Computed values

orthorhombic LaScO3 (Pnma) by BEEF-vdW => cell volume 273.2 Å³, number of atoms in the cell 20
Ni2AlAs (Pmn21) by GGA-PBE => cell volume 108.4 Å³, number of formula units Z 2, volume per atom 13.55 Å³
SnSi2Ge3 (Cmc21) by GGA-PBEsol => cell volume 559.5 Å³, number of formula units Z 4
GeSe (Imm2) by r2SCAN+rVV10 => cell volume 304.3 Å³, number of atoms in the cell 12
TaHfYO6 (P-1) by r²SCAN => cell volume 213.7 Å³, number of formula units Z 2
FeCeC2 (Cc) by r²SCAN => cell volume 200.8 Å³, number of atoms in the cell 16, volume per atom 12.55 Å³
V4C3 (Cmmm) by r²SCAN => cell volume 138.0 Å³, number of atoms in the cell 14, volume per atom 9.860 Å³
α-Rh2As by r²SCAN => cell volume (12 atoms) 184.3 Å³
FeLu2O4 (I4/mmm) by GGA-PBEsol => cell volume 157.8 Å³, number of atoms in the cell 14
AlNi2Si2 (P-3m1) by r2SCAN+rVV10 => cell volume (5 atoms) 62.22 Å³
NiPtCoMn (Pmm2) by SevenNet-l3i5 (machine-learned potential) => cell volume 50.72 Å³, number of formula units Z 1
Bi3O2Se3 (I4/mmm) by r2SCAN+D4 => cell volume (Z = 4) 724.5 Å³